Simulation summary

MgCd₅Se₄Te₂ (space group P31m, no. 157) by DFT-PBEsol (remark: doubtful) -> mean electronic relative permittivity 7.432, mean lattice thermal conductivity at 300 K 3.094 W/(m K), lattice thermal conductivity across the c axis at 300 K 3.131 W/(m K), lattice thermal conductivity along the c axis at 300 K 3.020 W/(m K), mean lattice thermal conductivity at 300 K with a single isotope of each element 3.128 W/(m K), long-wavelength refractive index (mean over directions) 2.726
Sr₃EuRhO₆ (space group R3̄c, no. 167), 151Eu Mössbauer effect by DFT-r2SCAN -> isomer shift against EuF3 (Eu) 0.7 mm/s